Calculated properties

Formula & Symmetry & Case & Theory & Strain component in the direction normal to (0001) [%] \\
\hline
2H-TaS2 & P63/mmc & +3% biaxial strain in the (0001) plane & r²SCAN+D3(BJ) & -0.883 \\